Computed values

Compound & Space group & Theory & Remark & Mixing energy relative to CdZn$_{3}$S$_{3}$Te and CdZn$_{3}$Se$_{3}$Te in the Cm structure [meV/atom] \\
\hline
monoclinic ordered Cd$_{0.25}$Zn$_{0.75}$Se$_{0.25}$S$_{0.5}$Te$_{0.25}$ & Cm, monoclinic & optB86b-vdW & doubtful: it includes the strain energy of another functional's geometry & 5.409 \\